DFT results

According to PBE+D3, a 2D slab of InPN2 (bilayer, parallel stacking, N over In) has a mean density of states in a window of roughly ±0.2 eV centred on EF of 0.216 states/eV per atom.
At the r²SCAN+rVV10 level, BiLiSe2 (Fd-3m, cubic) shows a mean atomic volume of 23.9 A^3/atom.